DFT results

1. cubic RhSnV (No. 216): SCAN unit-cell volume 214.4 Å³, number of formula units Z 4
2. TiRhCoZn (F-43m): PET-OMat-S (machine-learned potential) unit-cell volume 212.5 Å³, number of atoms in the cell 16
3. tetragonal CaCu2GaSi (No. 107): AM05 unit-cell volume (10 atoms) 165.5 Å³, volume per atom 16.55 Å³
4. trigonal AlInN2 (No. 156): rSCAN unit-cell volume 51.59 Å³, number of formula units Z 1
5. Ag3Co2F7 (P1): r2SCAN+U unit-cell volume 155.9 Å³, number of atoms in the cell 12, volume per atom 12.99 Å³
6. MoFe3Pt12 (P4/mmm): r2SCAN unit-cell volume (16 atoms) 237.0 Å³, volume per atom 14.81 Å³
7. cubic ordered Ta0.75Nb0.25C (No. 221): PET-OMat-S (machine-learned potential) unit-cell volume (8 atoms) 90.20 Å³
8. orthorhombic PRb3Se4 (No. 62): r2SCAN+rVV10 unit-cell volume 1049 Å³, number of atoms in the cell 32